A V_S center in trigonal ordered W0.5Mo0.5S2 (P-3m1, trigonal) (Wyckoff position 2d (1/3, 2/3, 0.44)) was studied in r2SCAN+rVV10 with HSE06 band edges, where its unpaired electron count at charge 0 equals 0.00, its unpaired electron count at charge -1 equals 1 and its unpaired electron count at charge -2 equals 0.00. Cr on Nb's site in Bi7Nb3O18 (P1) (site 1a at 0.83 0.64 0.79) was studied in r2SCAN with HSE06 band edges, where its unpaired electron count at charge +1 equals 0.00, its unpaired electron count at charge 0 equals 1, its unpaired electron count at charge -1 equals 2 and its unpaired electron count at charge -2 equals 3. A N_O center in triclinic SnTiCa2Si2O10 (P-1, triclinic) (Wyck. 2i, x/a = 0.1, y/b = 0.68, z/c = 0.87) was studied in r2SCAN with HSE06 band edges (remark: further charges may be stable), where its unpaired electron count at charge +3 equals 0.00, its unpaired electron count at charge +2 equals 1, its unpaired electron count at charge 0 equals 1 and its unpaired electron count at charge -1 equals 0.00. An Ag_Zn center in tetragonal ZnAgAsO4 (I-4, tetragonal) was studied in r2SCAN with HSE06 band edges (remark: further charges may be stable), where its unpaired electron count at charge 0 equals 1 and its unpaired electron count at charge -1 equals 0.00. Within r2SCAN+rVV10 with HSE06 band edges, a Se_Cd center in orthorhombic ordered Cd0.5Zn0.5Se (Pmn21, orthorhombic) (remark: further charges may be stable) is found to have an unpaired electron count at charge +2 of 0.00, an unpaired electron count at charge +1 of 1, an unpaired electron count at charge 0 of 0.00 and an unpaired electron count at charge -2 of 0.00. Within r2SCAN with HSE06 band edges, interstitial H in KSnO(PO4) (Pna21) is found to have an unpaired electron count at charge +1 of 0.00, an unpaired electron count at charge 0 of 1 and an unpaired electron count at charge -1 of 0.00. A Fe_Mg center in trigonal Ga2Mg2SeS4 (P-3m1, trigonal) was studied in r2SCAN+rVV10 with HSE06 band edges, where its unpaired electron count at charge +1 equals 5 and its unpaired electron count at charge 0 equals 4. A V_Be center in monoclinic Be2MgTe3 (Cc, monoclinic) (4a site at (0.5, 0.24, 0.99)) was studied in r2SCAN+rVV10 with HSE06 band edges (remark: further charges may be stable), where its unpaired electron count at charge -1 equals 1 and its unpaired electron count at charge -2 equals 0.00. A Na_i center in monoclinic Na3BP2 (P21/c, monoclinic) was studied in r2SCAN with HSE06 band edges (remark: further charges may be stable), where its unpaired electron count at charge +1 equals 0.00 and its unpaired electron count at charge 0 equals 1. Within r2SCAN with HSE06 band edges, a Br_S center in monoclinic Ca2P2S6 (P21/c, monoclinic) (Wyckoff position 4e at (0.38, 0.01, 0.76)) is found to have an unpaired electron count at charge +1 of 0.00, an unpaired electron count at charge 0 of 1 and an unpaired electron count at charge -1 of 0.00. A Lu_Sr center in orthorhombic SrLu2O4 (strontium lutetium oxide) (Pnma, orthorhombic) was studied in r2SCAN with HSE06 band edges (remark: further charges may be stable), where its unpaired electron count at charge +1 equals 0.00 and its unpaired electron count at charge 0 equals 1.